Computed values

r2SCAN + spin-orbit coupling run on Sr2InF7 (strontium indium fluoride) [P2_1/c, no. 14], electron transport finished: Seebeck coefficient at 900 K (doping 1e+18 per cm³) = -571 μV/K, Seebeck coefficient at 900 K (doping 1e+19 per cm³) = -374 μV/K, Seebeck coefficient at 900 K (doping 1e+20 per cm³) = -188 μV/K
r2SCAN run on Ni-Rh compound Ni3Rh8 [C2/m, no. 12] finished: states at the Fermi level per eV per atom of its element (Ni 3d) = 1.05, states at the Fermi level per eV per atom of its element (Rh 4d) = 1.22